Simulation summary

Tb3Ga8 (C2/m) by r2SCAN meta-GGA (remark: 4f moments left out) => magnetization M 0.00 μ_B/atom
Fe2O6PbTe (Cmc2_1, orthorhombic) by r2SCAN+U => magnetization M 0.00 μ_B/atom
FePb2Sb (P21/m) by r2SCAN+rVV10 => magnetization M 0.00 μ_B/atom
Hf8RuTe6 (Pmmn, orthorhombic) by r2SCAN meta-GGA => magnetization M 0.00 μ_B/atom
BaCuO6S (P312, trigonal) by WC (remark: doubtful: the smearing may have much effect on the result) => magnetization M 0.00 μ_B/atom
Mg4VO5 (I4/m) by r2SCAN+U => magnetization M 0.00 μ_B/atom
Fe9Mn3NiPd2 (Cm, monoclinic), using the Mn3Fe9Co2Ni cell parameters by r2SCAN meta-GGA => magnetization M 2.50 μ_B/atom
Cs2BaCl4 (I-42d) by r2SCAN+rVV10 => magnetization M 0.00 μ_B/atom
Sr2La2FeTi3SiN7 (P21/m) by r2SCAN meta-GGA => magnetization M 0.00 μ_B/atom
Fe3Cl8 (C2/m) by r2SCAN+U+rVV10 => magnetization M 0.00 μ_B/atom
La3MnIn3Ge2 (P-62m) by r2SCAN meta-GGA => magnetization M 0.00 μ_B/atom
O2Th (Fm-3m, cubic) by r2SCAN+rVV10 => magnetization M 0.00 μ_B/atom
Se6Ti2V (C2/m, monoclinic) by r2SCAN+rVV10 => magnetization M 0.00 μ_B/atom
Fe7Mn (Fm-3m, cubic) by r2SCAN+rVV10 => magnetization M 2.92 μ_B/atom
As2CCa5 (P2_1, monoclinic) by r2SCAN meta-GGA => magnetization M 0.00 μ_B/atom
TcV (Pm-3m, cubic) by revTPSS => magnetization M 0.00 μ_B/atom
DyN2Zr3 (P-1, triclinic) by r2SCAN meta-GGA (remark: 4f moments left out) => magnetization M 0.00 μ_B/atom
Al2MnS2Se2 (C2, monoclinic) by r2SCAN meta-GGA => magnetization M 0.00 μ_B/atom
CdNi6Pr12 (Im-3, cubic) by r2SCAN+rVV10 (remark: 4f moments left out) => magnetization M 0.00 μ_B/atom
Mg3MnSe2Te2 (R3m, rhombohedral) by TM (remark: not the ground state) => magnetization M 0.62 μ_B/atom
Al4Ir2RhTi (R-3m, rhombohedral) by r2SCAN meta-GGA => magnetization M 0.00 μ_B/atom
Hg2Co2SF6 (Fd-3m) by r2SCAN+U => magnetization M 0.00 μ_B/atom
BeWN2 (R3m) by r2SCAN meta-GGA => magnetization M 0.00 μ_B/atom
MnO3Si clinopyroxene by r2SCAN+U => magnetization M 0.00 μ_B/atom